Calculated properties

- Ta2GaC MAX phase (P63/mmc): r2SCAN meta-GGA cell volume V (8 atoms) 113.3 Å³
- SnPtS2Se2 (C2/m): DFT-LDA (remark: doubtful: it relaxed to a cell whose proportions differ from the given one's by over 8%) volume of the unit cell (Z = 4) 488.0 Å³, volume per atom 20.34 Å³
- MgRh₆Sb₄ (P6̄m2): r2SCAN meta-GGA cell volume (Z = 1) 195.4 Å³
- ZrHfNbN₃ (P3m1): r2SCAN meta-GGA volume of the unit cell 68.75 Å³, number of formula units Z 1, volume per atom 11.46 Å³
- scheelite CaWO₄: HSE06 hybrid DFT unit cell volume 315.8 Å³, number of formula units Z 4, volume per atom 13.16 Å³
- W₄Mo₃ (I4/mmm): MACE-MPA-0 (machine-learned potential) unit cell volume 222.2 Å³, number of atoms in the cell 14
- NaNbF6 (R-3): r2SCAN meta-GGA unit cell volume (hexagonal axes, Z = 3) 397.0 Å³, volume per atom 16.54 Å³
- ZnAl₂SiN₄ (Pm): MACE-MPA-0+D3(BJ) (machine-learned potential) unit cell volume (8 atoms) 84.02 Å³, volume per atom 10.50 Å³
- La₄Ga₂Al₄SnGe (Imm2): r2SCAN meta-GGA unit cell volume 599.3 Å³, number of formula units Z 2
- orthorhombic Mo₂C: DFT (PBE) unit cell volume 149.8 Å³, number of formula units Z 4, volume per atom 12.48 Å³
- C14 W₂Ni₃Si: DFT (PBE) cell volume (12 atoms) 147.0 Å³, volume per atom 12.25 Å³
- K₂AgIn₃Se₆ (C2/c): r2SCAN+rVV10 volume of the conventional unit cell (Z = 8) 2868 Å³, volume per atom 29.87 Å³
- ZrBrClI₂ (C2): rev-vdW-DF2 unit cell volume 708.8 Å³, number of formula units Z 4
- InGaO₃ (P6₃/mmc): DFT (PBE) unit cell volume 120.1 Å³, number of formula units Z 2
- Pd₆CuAl₂ (Fmmm): DFT (PBEsol) volume of the conventional unit cell (36 atoms) 499.4 Å³
- CdTiO₃ (Imma): DFT (PBEsol) unit cell volume 219.8 Å³, number of formula units Z 4, volume per atom 10.99 Å³
- Ag₄TiSiS₆ (P3): r2SCAN meta-GGA volume of the unit cell 230.4 Å³, number of formula units Z 1
- orthorhombic RuB₂: HSE06 hybrid DFT unit cell volume 52.88 Å³, number of atoms in the cell 6
- CdMnSe2 (R-3m): DFT (PBEsol) volume of the unit cell (hexagonal axes) 253.2 Å³, number of atoms in the cell 12
- K₂NaVO₈ (I4̄2m): MACE-MPA-0 (machine-learned potential) (remark: doubtful: it relaxed to a cell whose proportions differ from the given one's by over 8%) cell volume (24 atoms) 355.0 Å³, volume per atom 14.79 Å³
- WGeSi (I4mm): r2SCAN meta-GGA cell volume (Z = 2) 85.33 Å³
- MnGaSn (P4/nmm): DFT-LDA cell volume V (6 atoms) 97.12 Å³, volume per atom 16.19 Å³
- LiCdAlTe3 (Cm): HSE06 hybrid DFT unit cell volume (Z = 2) 379.1 Å³
- CaS₂ (Cmcm): SevenNet-l3i5 (machine-learned potential) unit-cell volume 284.8 Å³, number of formula units Z 4
- BaZrS3 (P3m1): optB88-vdW cell volume 129.7 Å³, number of formula units Z 1
- Hf₆NiGaSb (P6̄): r2SCAN meta-GGA unit cell volume 178.5 Å³, number of atoms in the cell 9
- Ca3ScCu3Au (I4/mmm): DFT (PBEsol) volume of the unit cell 658.5 Å³, number of atoms in the cell 32
- TiVO₄ (C2/m): PET-OMat-S (machine-learned potential) unit cell volume (24 atoms) 292.1 Å³, volume per atom 12.17 Å³
- Na2PtS2 (Immm): HSE06 hybrid DFT cell volume V (10 atoms) 200.8 Å³, volume per atom 20.08 Å³
- Na₂MnHf₂Se₆ (C2/m): r2SCAN+rVV10 unit cell volume 529.5 Å³, number of atoms in the cell 22
- AlB₃N₃Sb (P3m1): DFT-LDA unit cell volume 76.21 Å³, number of atoms in the cell 8
- CrMnFeGe (Imm2): r2SCAN meta-GGA unit cell volume (8 atoms) 106.1 Å³